{"formula": "Zn3V2O8", "sg": "No. 64", "xc": "Boltzmann equation in the hybrid HSE06", "HSE06 BTE fraction of phonon thermal conductivity arising from intermode tunneling at 300 K [%]": 24.62, "κ_lat anisotropy (most conductive over least conductive direction) at T = 300 K in HSE06": 1.36, "smallest principal value of the lattice thermal conductivity tensor at 300 K (HSE06) [W m-1 K-1]": 2.07, "HSE06 average phonon linewidth-to-frequency ratio at 300 K [%]": 5.2, "average lattice thermal conductivity at 300 K from the Boltzmann transport equation (HSE06) [W m-1 K-1]": 2.41}